DFT results

Compound, Space group, Method, "Energy of the next band above the CBM at the same k-point, relative to the CBM [eV]", Minimum splitting between the top two valence bands near the VBM [eV], Hole effective mass in the lightest direction [m_0], Largest principal effective mass of holes [m_0], Absolute VBM offset between spin channels [eV], Separation ΔE between the top valence band and the next lower band at the hole band edge [eV]
Sn4Ge4SeS7, P2_1, r²SCAN, 0.09, 0.22, 0.25, 2.06, 0.00, 0.57